Ni₃CoY₂P₄ (P4̄m2)
functional: r2SCAN meta-GGA
energy above hull: 40 meV/atom
cohesive energy: 5.08 eV/atom
states at Fermi level: 0.20 per eV per atom
unenhanced Sommerfeld coefficient: 4.7 mJ/(mol K²)
density: 6.30 g/cm³

CaAlSn (Pnma)
functional: r2SCAN meta-GGA
energy above hull: 70 meV/atom
cohesive energy: 3.41 eV/atom
states at Fermi level: 0.39 per eV per atom
unenhanced Sommerfeld coefficient: 2.73 mJ/(mol K²)
density: 4.11 g/cm³
formation energy with spin-orbit coupling: -0.433 eV/atom

CuPd₁₄Ta (P4/mmm)
functional: r2SCAN meta-GGA
energy above hull: 21 meV/atom
cohesive energy: 4.51 eV/atom
states at Fermi level: 0.82 per eV per atom
unenhanced Sommerfeld coefficient: 31.0 mJ/(mol K²)
density: 12.12 g/cm³
formation energy with spin-orbit coupling: -0.179 eV/atom

Pd₈MnAs₂ (Cm)
functional: r2SCAN meta-GGA
energy above hull: 66 meV/atom
cohesive energy: 4.15 eV/atom
states at Fermi level: 0.39 per eV per atom
unenhanced Sommerfeld coefficient: 10.1 mJ/(mol K²)
density: 10.31 g/cm³

Pt₂Ca₈Ge (Cm)
functional: r2SCAN meta-GGA
energy above hull: 107 meV/atom
cohesive energy: 3.46 eV/atom
states at Fermi level: 0.48 per eV per atom
unenhanced Sommerfeld coefficient: 12.3 mJ/(mol K²)
density: 3.93 g/cm³
formation energy with spin-orbit coupling: -0.546 eV/atom

PuCs₄F₁₀ (I4/m)
functional: r2SCAN meta-GGA
energy above hull: 41 meV/atom
cohesive energy: 3.99 eV/atom
states at Fermi level: 0.56 per eV per atom
unenhanced Sommerfeld coefficient: 19.8 mJ/(mol K²)
density: 4.64 g/cm³
formation energy with spin-orbit coupling: -3.038 eV/atom

Co₂CrMo (P4/mmm)
functional: r2SCAN meta-GGA
energy above hull: 195 meV/atom
cohesive energy: 4.45 eV/atom
states at Fermi level: 0.64 per eV per atom
unenhanced Sommerfeld coefficient: 6.04 mJ/(mol K²)
density: 9.00 g/cm³

V7Al (R-3m)
functional: r2SCAN meta-GGA
energy above hull: 58 meV/atom
cohesive energy: 4.62 eV/atom
states at Fermi level: 1.19 per eV per atom
unenhanced Sommerfeld coefficient: 22.40 mJ/(mol K²)
density: 5.84 g/cm³

VHfP (Pnma)
functional: r2SCAN meta-GGA
energy above hull: 0.0 meV/atom
cohesive energy: 5.98 eV/atom
states at Fermi level: 0.42 per eV per atom
unenhanced Sommerfeld coefficient: 2.94 mJ/(mol K²)
density: 9.71 g/cm³
formation energy with spin-orbit coupling: -1.174 eV/atom

Sr2Pt4InAs3 (P-4m2)
functional: r2SCAN meta-GGA
energy above hull: 131 meV/atom
cohesive energy: 4.54 eV/atom
states at Fermi level: 0.53 per eV per atom
unenhanced Sommerfeld coefficient: 12.6 mJ/(mol K²)
density: 10.41 g/cm³
formation energy with spin-orbit coupling: -0.784 eV/atom

Ir₃CaGe₇ (R3̄c)
functional: r2SCAN meta-GGA
energy above hull: 0.0 meV/atom
cohesive energy: 5.02 eV/atom
states at Fermi level: 0.26 per eV per atom
unenhanced Sommerfeld coefficient: 6.8 mJ/(mol K²)
density: 10.05 g/cm³
formation energy with spin-orbit coupling: -0.414 eV/atom

Pd₂Ge (Pnma)
functional: r2SCAN meta-GGA
energy above hull: 11 meV/atom
cohesive energy: 4.54 eV/atom
states at Fermi level: 0.19 per eV per atom
unenhanced Sommerfeld coefficient: 1.38 mJ/(mol K²)
density: 10.41 g/cm³
experiment: Pd2Ge (Fe2P type, P-62m): density 10.69 g/cm³ (X-ray density)

CuNi₄La (P6̄m2)
functional: r2SCAN meta-GGA
energy above hull: 2 meV/atom
cohesive energy: 4.63 eV/atom
states at Fermi level: 0.74 per eV per atom
unenhanced Sommerfeld coefficient: 10.50 mJ/(mol K²)
density: 8.51 g/cm³
experiment: CuNi4La (Haucke compound, P6/mmm): Sommerfeld coefficient 31.8 mJ/(mol K²) (polycrystal, low-temperature calorimetry)

Pt₂MoGeSi₂ (Pmc2₁)
functional: r2SCAN meta-GGA
energy above hull: 5 meV/atom
cohesive energy: 5.59 eV/atom
states at Fermi level: 0.20 per eV per atom
unenhanced Sommerfeld coefficient: 2.76 mJ/(mol K²)
density: 11.27 g/cm³
formation energy with spin-orbit coupling: -0.534 eV/atom

SrMgAgZn (R3m)
functional: r2SCAN meta-GGA
energy above hull: 41 meV/atom
cohesive energy: 2.16 eV/atom
states at Fermi level: 0.52 per eV per atom
unenhanced Sommerfeld coefficient: 4.88 mJ/(mol K²)
density: 4.56 g/cm³

CrS₂O₈ (R3)
functional: r2SCAN+U
energy above hull: 85 meV/atom
states at Fermi level: 0.39 per eV per atom
unenhanced Sommerfeld coefficient: 10.1 mJ/(mol K²)
density: 2.95 g/cm³

Au₅Cu (C2/m)
functional: r2SCAN meta-GGA
energy above hull: 19 meV/atom
cohesive energy: 3.51 eV/atom
states at Fermi level: 0.27 per eV per atom
unenhanced Sommerfeld coefficient: 3.78 mJ/(mol K²)
density: 17.41 g/cm³
formation energy with spin-orbit coupling: -0.008 eV/atom

Sr2Pd5Pt5 (Pmmm)
functional: r2SCAN meta-GGA
energy above hull: 0.0 meV/atom
cohesive energy: 4.91 eV/atom
states at Fermi level: 0.65 per eV per atom
unenhanced Sommerfeld coefficient: 18.2 mJ/(mol K²)
density: 12.57 g/cm³
formation energy with spin-orbit coupling: -0.523 eV/atom

Cu₈Mg₃Sr (R3m)
functional: r2SCAN meta-GGA
energy above hull: 51 meV/atom
cohesive energy: 3.23 eV/atom
states at Fermi level: 0.40 per eV per atom
unenhanced Sommerfeld coefficient: 11.3 mJ/(mol K²)
density: 6.05 g/cm³

Al₁₃Cr₄Si₄ (F4̄3m)
functional: r2SCAN meta-GGA
energy above hull: 29 meV/atom
cohesive energy: 3.90 eV/atom
states at Fermi level: 0.18 per eV per atom
unenhanced Sommerfeld coefficient: 9.0 mJ/(mol K²)
density: 3.50 g/cm³
experiment: density 3.405 g/cm³ (α-(AlCrSi), cubic)

Ba2GaBi3 (Pmm2)
functional: r2SCAN+rVV10
energy above hull: 102 meV/atom
cohesive energy: 3.23 eV/atom
states at Fermi level: 0.48 per eV per atom
unenhanced Sommerfeld coefficient: 6.78 mJ/(mol K²)
density: 7.24 g/cm³
formation energy with spin-orbit coupling: -0.711 eV/atom

Sn₂AuCuSc₂ (Pm)
functional: r2SCAN meta-GGA
energy above hull: 11 meV/atom
cohesive energy: 4.37 eV/atom
states at Fermi level: 0.10 per eV per atom
unenhanced Sommerfeld coefficient: 1.38 mJ/(mol K²)
density: 7.66 g/cm³
formation energy with spin-orbit coupling: -0.735 eV/atom

ordered Sr₁.₂₅Ca₀.₇₅MnFeO₆ (Cm)
functional: r2SCAN+U
energy above hull: 34 meV/atom
states at Fermi level: 0.11 per eV per atom
unenhanced Sommerfeld coefficient: 2.5 mJ/(mol K²)
density: 5.22 g/cm³

Sn₄AuPt₃Y₂ (P4̄m2)
functional: r2SCAN meta-GGA
energy above hull: 126 meV/atom
cohesive energy: 4.93 eV/atom
states at Fermi level: 0.37 per eV per atom
unenhanced Sommerfeld coefficient: 8.8 mJ/(mol K²)
density: 10.8 g/cm³
formation energy with spin-orbit coupling: -0.744 eV/atom